{"formula": "Mg2RuIn2Ga", "sg": "C2/m", "xc": "DFT-r2SCAN", "mean distance from Ga to its 12 nearest neighbours [Å]": 2.981, "mean distance from In to its 12 nearest neighbours [Å]": 2.990}